Simulation summary

Crystal & Space group & Theory & Isochoric molar heat capacity at 50 K [J/(mol K)] & Isochoric molar heat capacity at 100 K [J/(mol K)] & Isochoric molar heat capacity at 200 K [J/(mol K)] & Isochoric molar heat capacity at 298 K [J/(mol K)] & Isochoric molar heat capacity at 600 K [J/(mol K)] & Isochoric molar heat capacity at 1000 K [J/(mol K)] \\
\hline
monoclinic C₁₂H₄F₆ & C2/c, No. 15 & r2SCAN+rVV10 & 55 & 103 & 183 & 249 & 385 & 462 \\
CaNiGe2O6 & C2/c & r2SCAN+U & 23 & 75 & 147 & 185 & 228 & 241 \\